DFT results

amorphous Ni44Au31B18P7; r²SCAN (remark: a learned potential made the glass); density of states at the Fermi level: 0.41 per eV per atom; band-structure Sommerfeld coefficient γ_band: 1.17 ×10⁻⁴ k_B/K per atom